First-principles data

PET-OMAD-S (machine-learned potential) predicts that tetragonal WMo2 in I4/mmm, no. 139 has an entropy at 298.15 K of 91.23 J/(mol K).

PBEsol gives rhombohedral NaInS2 in R-3m, no. 166 an entropy at 298.15 K of 128.84 J/(mol K).